Q: What does r2SCAN meta-GGA give for a configurationally random alloy of LixAg1−xTaO3 (x = 0.5) (R3c)?
A: The average lithium–oxygen nearest-neighbour (NN) separation is 2.25 Å and the average silver–oxygen nearest-neighbour (NN) separation is 2.54 Å.